Simulation summary

[PBEsol+DMFT] Ta2VSi2C5 in P3m1: coefficient of the T-linear term in the electronic heat capacity = 11.48 mJ/(mol K²)
[r²SCAN] YCu11Ga in C2/m: energy above the convex hull = 29 meV/atom, cohesive energy of the solid = 3.95 eV/atom, total DOS at the Fermi energy = 0.35 per eV per atom, bare electronic specific heat coefficient γ = 10.7 mJ/(mol K²), density ρ = 8.35 g/cc
[r²SCAN] Ba3In2 in I4/mmm: energy above the convex hull = 36 meV/atom, cohesive energy of the solid = 2.64 eV/atom, total DOS at the Fermi energy = 0.42 per eV per atom, bare electronic specific heat coefficient γ = 4.95 mJ/(mol K²), density ρ = 4.74 g/cc
[r²SCAN] Mg5Rh4Au in P4/mmm: energy above the convex hull = 15 meV/atom, cohesive energy of the solid = 3.89 eV/atom, total DOS at the Fermi energy = 0.38 per eV per atom, bare electronic specific heat coefficient γ = 8.9 mJ/(mol K²), density ρ = 7.96 g/cc, energy of formation including the spin-orbit interaction = -0.516 eV/atom
[r²SCAN] ordered In0.5Al0.5O in P63/mmc: lowest Γ-point phonon frequency excluding acoustic modes (imaginary reported as negative) = 49.48 cm⁻¹, average linear CTE at room temperature = 7.607 ppm/K, in-plane (⊥ c) coefficient of linear thermal expansion at room temperature = 7.443 ppm/K, α_c at room temperature = 7.936 ppm/K, Grüneisen parameter at room temperature = 1.462, molar heat capacity at constant pressure and 300 K = 37.48 J/(mol K)
[r²SCAN] NiRhAl2 in P4/mmm: energy above the convex hull = 24 meV/atom, cohesive energy of the solid = 5.22 eV/atom, total DOS at the Fermi energy = 0.39 per eV per atom, bare electronic specific heat coefficient γ = 3.68 mJ/(mol K²), density ρ = 7.15 g/cc
[PBEsol+DMFT] RuGe in Pm-3m: coefficient of the T-linear term in the electronic heat capacity = 0.880 mJ/(mol K²)
[r²SCAN] Ho2Cu(SO4)2(TeO3)2 in P-1: phonon contribution to the entropy (T = 50 K) = 36 J/(mol K), phonon contribution to the entropy (T = 100 K) = 122 J/(mol K), phonon contribution to the entropy (T = 200 K) = 286 J/(mol K), phonon contribution to the entropy (T = 298 K) = 420 J/(mol K), phonon contribution to the entropy (T = 600 K) = 714 J/(mol K), phonon contribution to the entropy (T = 1000 K) = 962 J/(mol K)
[r²SCAN] SrHg2F8 in I422: isochoric molar heat capacity at 50 K = 79 J/(mol K), isochoric molar heat capacity at 100 K = 150 J/(mol K), isochoric molar heat capacity at 200 K = 218 J/(mol K), isochoric molar heat capacity at 298 K = 244 J/(mol K), isochoric molar heat capacity at 600 K = 266 J/(mol K), isochoric molar heat capacity at 1000 K = 272 J/(mol K)
[r2SCAN+rVV10, harmonic] Ag2SnSe2S in Cmc21, element: Ag: upper edge divided by lower edge of the lowest-frequency gap in the r2SCAN phonon spectrum (set to 1 without a gap) = 1.07, DFT-r2SCAN zero point energy = 24.7 meV/atom, vibrational entropy S_vib at 298 K (r2SCAN) = 265.8 J/(mol K), Ag phonon band center from r2SCAN = 70 cm⁻¹, ⟨F⟩_Ag (r²SCAN) = 48 N/m
[r²SCAN] Sc2Rh5InB2 in P4/mbm: energy above the convex hull = 0.0 meV/atom, cohesive energy of the solid = 5.89 eV/atom, total DOS at the Fermi energy = 0.25 per eV per atom, bare electronic specific heat coefficient γ = 5.8 mJ/(mol K²), density ρ = 8.91 g/cc
[r²SCAN] ordered Zr0.6Ti0.4 in C2/c: energy above the convex hull = 56 meV/atom, cohesive energy of the solid = 5.23 eV/atom, total DOS at the Fermi energy = 0.85 per eV per atom, bare electronic specific heat coefficient γ = 2.00 mJ/(mol K²), density ρ = 5.83 g/cc
[r²SCAN] PuHF in P4/nmm: energy above the convex hull = 68 meV/atom, cohesive energy of the solid = 4.27 eV/atom, total DOS at the Fermi energy = 0.53 per eV per atom, bare electronic specific heat coefficient γ = 3.72 mJ/(mol K²), density ρ = 9.99 g/cc, energy of formation including the spin-orbit interaction = -2.063 eV/atom
[PBEsol+DMFT] Ti3Ru2Ir in I4/mmm, +2.4% biaxial strain in the (001) plane, other dimensions held: coefficient of the T-linear term in the electronic heat capacity = 12.912 mJ/(mol K²)
[r²SCAN] HfTi2NbC4 in P2/m: energy above the convex hull = 27 meV/atom, cohesive energy of the solid = 7.50 eV/atom, total DOS at the Fermi energy = 0.21 per eV per atom, bare electronic specific heat coefficient γ = 4.00 mJ/(mol K²), density ρ = 7.83 g/cc, energy of formation including the spin-orbit interaction = -0.922 eV/atom
[r²SCAN] YPtAl11 in C2/m: energy above the convex hull = 109 meV/atom, cohesive energy of the solid = 4.08 eV/atom, total DOS at the Fermi energy = 0.44 per eV per atom, bare electronic specific heat coefficient γ = 13.5 mJ/(mol K²), density ρ = 4.40 g/cc, energy of formation including the spin-orbit interaction = -0.282 eV/atom
[r2SCAN+rVV10] Tl2PtCl6 in Fm-3m: isochoric molar heat capacity at 50 K = 99.9 J/(mol K), isochoric molar heat capacity at 100 K = 153.0 J/(mol K), isochoric molar heat capacity at 200 K = 197.1 J/(mol K), isochoric molar heat capacity at 298 K = 210.6 J/(mol K), isochoric molar heat capacity at 600 K = 220.5 J/(mol K), isochoric molar heat capacity at 1000 K = 223.2 J/(mol K)
[r2SCAN+rVV10] BaBi3 in C2/m: energy above the convex hull = 20 meV/atom, cohesive energy of the solid = 3.06 eV/atom, total DOS at the Fermi energy = 0.22 per eV per atom, bare electronic specific heat coefficient γ = 2.04 mJ/(mol K²), density ρ = 8.52 g/cc, energy of formation including the spin-orbit interaction = -0.601 eV/atom
[r2SCAN+rVV10] amorphous Zr76Si15Sr9 oxide (remark: a learned potential made the glass): S_vib(300 K) = 2.24 k_B per atom, E_ZPE = 72.3 meV/atom
[r²SCAN] ZnInGaSn in F-43m: energy above the convex hull = 205 meV/atom, cohesive energy of the solid = 2.29 eV/atom, total DOS at the Fermi energy = 0.42 per eV per atom, bare electronic specific heat coefficient γ = 3.96 mJ/(mol K²), density ρ = 6.98 g/cc, energy of formation including the spin-orbit interaction = 0.203 eV/atom
[r²SCAN] Y3ZnIn3 in C2/m: energy above the convex hull = 27 meV/atom, cohesive energy of the solid = 3.59 eV/atom, total DOS at the Fermi energy = 0.47 per eV per atom, bare electronic specific heat coefficient γ = 7.77 mJ/(mol K²), density ρ = 6.23 g/cc
[r²SCAN] glassy Fe0.61Co0.19Zr0.14B0.06 (remark: a learned potential made the glass): S_vib(300 K) = 3.61 k_B per atom, E_ZPE = 37.7 meV/atom
[r²SCAN] ScPdAu6 in C2/m: energy above the convex hull = 30 meV/atom, cohesive energy of the solid = 3.96 eV/atom, total DOS at the Fermi energy = 0.37 per eV per atom, bare electronic specific heat coefficient γ = 7.04 mJ/(mol K²), density ρ = 15.94 g/cc, energy of formation including the spin-orbit interaction = -0.391 eV/atom
[PBEsol+DMFT] MgHfRhGa in F-43m: coefficient of the T-linear term in the electronic heat capacity = 5.448 mJ/(mol K²)
[r2SCAN+U] MgMn2F6 in P42/mnm: phonon contribution to the entropy (T = 50 K) = 12.6 J/(mol K), phonon contribution to the entropy (T = 100 K) = 53.1 J/(mol K), phonon contribution to the entropy (T = 200 K) = 142.2 J/(mol K), phonon contribution to the entropy (T = 298 K) = 213.3 J/(mol K), phonon contribution to the entropy (T = 600 K) = 357.3 J/(mol K), phonon contribution to the entropy (T = 1000 K) = 468.9 J/(mol K)
[PBEsol+DMFT] BaCo2Sb2 in I4/mmm, on the lattice of BaRh2Sb2: coefficient of the T-linear term in the electronic heat capacity = 31.115 mJ/(mol K²)
[PBEsol+DMFT] W4Mo3 in I4/mmm: coefficient of the T-linear term in the electronic heat capacity = 9.611 mJ/(mol K²)
[PBEsol+DMFT] Nb4O5 in P42/nmc: coefficient of the T-linear term in the electronic heat capacity = 4.743 mJ/(mol K²)
[r²SCAN] B2 iron monosilicide (FeSi), at 9 GPa: average linear CTE at room temperature = 6.953 ppm/K, Grüneisen parameter at room temperature = 1.903, molar heat capacity at constant pressure and 300 K = 41.02 J/(mol K), entropy at 298.15 K = 34.32 J/(mol K); vs expt.: FeSi (P213) at ambient pressure: linear thermal expansion coefficient 12.7 10⁻⁶/K (293 to 1343 K), heat capacity 11.4 cal/(mol K) (298 K), standard entropy 44.7 J/(mol K) (298.15 K)
[r²SCAN] Sc4IrPt3 in Pmmm: energy above the convex hull = 21 meV/atom, cohesive energy of the solid = 6.28 eV/atom, total DOS at the Fermi energy = 0.49 per eV per atom, bare electronic specific heat coefficient γ = 9.28 mJ/(mol K²), density ρ = 11.4 g/cc, energy of formation including the spin-orbit interaction = -1.223 eV/atom
[r²SCAN] CrZn7 in Fm-3m: energy above the convex hull = 41 meV/atom, cohesive energy of the solid = 1.73 eV/atom, total DOS at the Fermi energy = 0.28 per eV per atom, bare electronic specific heat coefficient γ = 5.36 mJ/(mol K²), density ρ = 7.48 g/cc
[r2SCAN+rVV10, harmonic, at constant volume] Na3AgPd2Te4 in Pmn21: C_v (r2SCAN, harmonic, T = 298 K) = 242 J/(mol K)